{"compound": "CuBSe2", "space_group": "#12", "method": "r2SCAN", "square root of the a-axis mean-square displacement of Cu at 298 K [angstrom]": 0.096, "rms displacement of Cu along the b axis at 298 K [angstrom]": 0.151, "rms vibrational amplitude of copper in the c direction at 298 K [angstrom]": 0.174, "square root of the a-axis mean-square displacement of B at 298 K [angstrom]": 0.092, "rms displacement of B along the b axis at 298 K [angstrom]": 0.109, "rms vibrational amplitude of boron in the c direction at 298 K [angstrom]": 0.089}
{"compound": "Cs4Mg3H10", "space_group": "Cmce", "system": "Cs vacancy, site 8f at 0 0.05 0.36", "method": "HSE06", "(-/+) CTL above the VBM [eV]": 1.90, "(-/+) CTL below the CBM [eV]": 2.37}
{"compound": "cubic germanium(100) with a cubic cesium hydride (100) overlayer", "method": "r2SCAN+rVV10", "work of separation (WoS) [J/m²]": 0.62, "shortest interatomic distance across the interface [angstrom]": 1.58, "interface dipole barrier [eV]": -1.58}
{"compound": "Dy2O3", "space_group": "P-3m1", "system": "interstitial O, in the growth that favours it most", "method": "r2SCAN with HSE06 band edges", "defect formation energy with E_F halfway between the VBM and CBM [eV]": 0.91}
{"compound": "V4C2SnGe", "space_group": "P-6m2", "system": "1 + 1 superlattice", "method": "PET-MAD-S 1.6 (machine-learned potential)", "E_form [eV atom⁻¹]": -0.49}
{"compound": "AuTm3O6", "space_group": "#2", "method": "HSE06", "remark": "4f levels left out", "computed E_g (direct) [eV]": 3.70, "computed E_g (with SOC) [eV]": 3.56, "computed spin-orbit-corrected direct band-gap energy [eV]": 3.70}
{"compound": "Au2RbCsO4", "space_group": "#38", "system": "pressure: 3 GPa", "method": "SevenNet-0 (machine-learned potential)", "remark": "without LO-TO splitting", "highest optical phonon frequency at Γ [cm-1]": 556}
{"compound": "hexagonal cadmium telluride", "method": "r2SCAN", "Fröhlich effective mass for holes [m0]": 0.59, "Fröhlich effective mass for electrons [m0]": 0.096}
{"compound": "PtCoNi2Si2", "space_group": "P4mm", "system": "on the lattice of PtPdNi2Si2", "method": "r2SCAN", "nearest-neighbor distance averaged over all atoms [angstrom]": 2.304, "mean distance d_avg of the 13 nearest atoms from the Co site [angstrom]": 2.759}
{"compound": "SnCaS3", "space_group": "#148", "system": "at 600 kelvin", "method": "r2SCAN", "median mean free path of heat-carrying phonons [nm]": 23, "median speed of heat-carrying phonons [km s⁻¹]": 2.6, "median lifetime of heat-carrying phonons [ps]": 7.5}
{"compound": "VO(SeO3)·H2O", "space_group": "#2", "method": "r2SCAN+U+rVV10", "energy above the convex hull [meV per atom]": 8, "D_calc [g/cm³]": 3.66, "expt.": "VOSeO3(H2O) (phase not stated): density = 3.506 g/cm³ (298 K)"}
{"compound": "HoNa2IO6", "space_group": "#14", "method": "r2SCAN", "remark": "4f levels left out", "energy above the convex hull [meV per atom]": 0.0, "D_calc [g/cm³]": 5.77, "E_form (SOC) [eV atom⁻¹]": -1.850}